DFT results

Calculations on Ca3Bi2 (P-3m1) with HSE12s (remark: doubtful: it relaxed to a cell whose proportions differ from the given one's by over 8%) yield a volume of the conventional unit cell (5 atoms) of 180.2 Å³.

Calculations on YLu3Si4 (Cm) with r2SCAN meta-GGA yield a cell volume V of 325.0 Å³ and a number of formula units Z of 2.